First-principles data

| formula | space group | method | remark | result |
|---|---|---|---|---|
| InMoN2 | R-3m | DFT-PBEsol | - | unit cell volume (hexagonal axes) 152.3 Å³; number of atoms in the cell 12; volume per atom 12.70 Å³ |
| Bi4S3Te3 | Cm | MACE-MPA-0 (machine-learned potential) | - | unit cell volume (20 atoms) 644.6 Å³ |
| K5InO4 | P2/m | SevenNet-l3i5 (machine-learned potential) | doubtful: it relaxed to a cell whose proportions differ from the given one's by over 8% | unit-cell volume (Z = 1) 249.3 Å³; volume per atom 24.93 Å³ |
| cadmium thiogallate (CdGa2S4) | - | DFT (r2SCAN) | - | unit cell volume 319.8 Å³; number of formula units Z 2; volume per atom 22.84 Å³ |
| SnGe2SiO8 | Pmmn | DFT (r2SCAN) | - | cell volume 231.2 Å³; number of formula units Z 2 |
| BaMgO2 | P3121 | r2SCAN+rVV10 | - | conventional cell volume (12 atoms) 201.5 Å³; volume per atom 16.79 Å³ |
| Hg2GeSiAs4 | I-4 | r2SCAN+rVV10 | - | conventional cell volume 391.2 Å³; number of formula units Z 2 |
| Sr2Ca2SbBiO | I4mm | DFT-PBEsol | - | cell volume 383.5 Å³; number of formula units Z 2; volume per atom 27.40 Å³ |